DFT results

MgZn₂S₃ in Cc, temperature: 300, mass of: Mg, mass: 65.4 by Boltzmann equation in r2SCAN, with Mg's mass set to 65.4 -> relative weight of four-phonon processes in the scattering of heat-conducting phonons at 300 K after changing the mass of one atomic species (r2SCAN Boltzmann transport) 17.1 %, phonon mean free path at 50% cumulative lattice thermal conductivity at 300 K (BTE, r2SCAN, one element's mass changed) 237.1 nm, κph,a (300 K, r2SCAN BTE, modified mass for one atomic species) 24.28 W/m-K, phonon thermal conductivity along the b axis at T = 300 K from r²SCAN Boltzmann transport calculations with the mass of one atomic species modified 22.78 W/m-K, κph ∥ c (300 K, phonon BTE, DFT-r2SCAN, modified mass for one element) 23.67 W/m-K